Simulation summary

Crystal, Symmetry, Functional, Remark, Result
Sn₃Y₅, P6₃/mcm, r2SCANh, -, unit cell volume 457.1 Å³; number of atoms in the cell 16
ordered Sn₀.₇₅Ge₀.₂₅O₂, Pmmm, SevenNet-0 (machine-learned potential), -, unit-cell volume 142.9 Å³; number of atoms in the cell 12
SbOCl₂Br, C2/m, HSE06+D3(BJ), -, cell volume (20 atoms) 469.9 Å³
LaMnSi, P4/nmm, HSE06 hybrid DFT, doubtful, unit cell volume 138.5 Å³; number of formula units Z 2
C₆H₄ClN₃O₅, P2₁/c, r2SCAN+rVV10, -, volume of the unit cell (Z = 4) 842.1 Å³
Ca₃SrO₄, Pm3̄m, r2SCAN meta-GGA, -, cell volume V 117.7 Å³; number of formula units Z 1
PbTiCSn, P3m1, rev-vdW-DF2, -, unit cell volume 256.6 Å³; number of atoms in the cell 12
VCsP₂, Fd3̄m, HSE06 hybrid DFT, -, cell volume 1022 Å³; number of formula units Z 8; volume per atom 31.94 Å³